According to LDA, GaNF (space group C2/m) has a conventional cell volume (12 atoms) of 183.7 Å³. At the r²SCAN level, La2Cu3Ga5 (space group P-4m2) shows a conventional cell volume of 187.5 Å³ and a number of atoms in the cell of 10. At the r²SCAN level, RhScSi₂Zr (space group C2/m, monoclinic) shows a conventional cell volume of 336.0 Å³, a number of atoms in the cell of 20 and a volume per atom of 16.80 Å³. According to r²SCAN, CrMnSiV₂ (space group P2₁2₁2₁, orthorhombic) has a conventional cell volume (20 atoms) of 264.4 Å³ and a volume per atom of 13.22 Å³. At the r2SCAN+rVV10 level, Cd₄MgS₅ (space group I4̄, tetragonal) shows a conventional cell volume of 488.8 Å³ and a number of formula units Z of 2. According to vdW-DF-cx, Na2Ti2As2O (space group I4/mmm) has a conventional cell volume of 248.5 Å³, a number of atoms in the cell of 14 and a volume per atom of 17.75 Å³. According to PBEsol, Ba₃Gd₂Se₆ (space group I4/mmm, tetragonal) has a conventional cell volume of 734.5 Å³, a number of atoms in the cell of 22 and a volume per atom of 33.39 Å³. At the PBEsol level, PdSc₂Zn₆ (space group C2/m, monoclinic) shows a conventional cell volume of 284.5 Å³ and a number of atoms in the cell of 18.